HSE06 hybrid DFT gives Ni₂Pd₇ in Fmmm a theoretical band gap E_g of 0.00 eV. r2SCAN meta-GGA predicts that HfIr₂Sb₂Zr in Pm has an energy above the ground-state hull of 0.0 meV/atom, a cohesive energy of the solid of 6.31 eV/atom, a theoretical density of 11.84 g/cm³ and a heat of formation with spin-orbit effects included of -1.067 eV/atom.